Simulation summary

With PW91, we obtain for HfZrCuP [P21/m] a unit cell volume (8 atoms) of 135.8 Å³.
Calculations on LuYAu2 [Fm-3m] with r2SCAN yield a unit cell volume (Z = 4) of 356.5 Å³.
With MACE-MPA-0 (machine-learned potential), we obtain for Ti2Mn2Co2SnGe [P-4m2] a unit cell volume of 107.7 Å³, a number of atoms in the cell of 8 and a volume per atom of 13.46 Å³.
Calculations on FeRu3Pt4 [I4/mmm] with MACE-MPA-0 (machine-learned potential) (remark: not the ground state) yield a unit cell volume of 232.9 Å³ and a number of formula units Z of 2.